Calculations on ordered Sr$_{0.75}$Ca$_{0.25}$Se [#123] with r2SCAN+rVV10 yield a formation energy of -2.36 eV per atom.
With PBEsol with spin–orbit coupling, we obtain for IrSiZr [#62] a plasma energy of 2.7 eV, a root mean square Fermi speed of 0.27 ×10⁶ m/s, a states of both spins at Fermi level of 0.59 per eV per atom, an electron phonon coupling lambda of 0.56, a transport electron phonon coupling of 0.58 and a phonon energy below which half of the transport coupling lies of 15 meV.
Calculations on Ag$_2$AuS$_6$V$_3$ [#189] with HSE06 yield a calculated least direct gap of 0.39 eV.
Calculations on a N-for-Te substitution in ordered ZnTe$_{0.2}$Se$_{0.8}$ [#119] with r2SCAN with HSE06 band edges yield a transition level above valence band (0/-1) of 0.09 eV and a transition level below conduction band (0/-1) of 1.98 eV.